When Cs₃NbAl₂Si₃ (cesium niobium aluminum silicide) [P6̄2m, #189] is calculated with GGA-PBE, the unit-cell volume (Z = 1) is 307.8 Å³. When KTaO₃ (potassium tantalum oxide) [Pm3̄m, #221] is calculated with GGA-PBEsol, the unit-cell volume is 63.53 Å³, the number of formula units Z is 1 and the volume per atom is 12.71 Å³. We ran SOGGA on Sn₃GeSi₂ [I4̄m2, #119] and found that its unit-cell volume (12 atoms) is 325.7 Å³. When intermetallic Ti₂MoAu [P4/mmm, #123] is calculated with HSE, the unit-cell volume (4 atoms) is 64.72 Å³. When LiSrHoSe3 [C2/m] is calculated with r2SCAN+rVV10, the unit-cell volume is 599.0 Å³ and the number of atoms in the cell is 24. When Fe5V14O32 [P1] is calculated with r2SCAN+U, the unit-cell volume (51 atoms) is 550.3 Å³. When CoVO₄ (cobalt vanadium oxide) [C2, #5] is calculated with r2SCAN+U, the unit-cell volume is 576.0 Å³, the number of atoms in the cell is 36 and the volume per atom is 16.00 Å³. When intermetallic V₄W [R3̄m, #166] is calculated with DFT-LDA, the unit-cell volume (hexagonal axes) is 198.4 Å³ and the number of atoms in the cell is 15.